Computed values

Formula, Space group, System, Functional, Result
SrCaMgAsP, "Cmc21, No. 36", temp. 300 K, r²SCAN+rVV10, lattice thermal conductivity within one 100 nm grain (a) 2.6 W/(m K); lattice thermal conductivity within one 100 nm grain (b) 1.4 W/(m K); lattice thermal conductivity within one 100 nm grain (c) 2.0 W/(m K)
CrRh6Al, "P4/mmm, No. 123", -, r²SCAN, shear modulus 123 GPa; Young's modulus 316 GPa; Poisson ratio 0.28; density 10.7 g/cm³; hydrostatic bulk modulus 238 GPa; universal anisotropy index 0.87
PdIn, Pm-3m, (111) surface, r²SCAN, work function 4.43 eV
Mo2SiO7, P21/m, -, r²SCAN+rVV10, density 4.53 g/cm³; energy above competing phases 36 meV/atom; cohesive energy 6.05 eV/atom; states at Fermi level 0.15 per eV per atom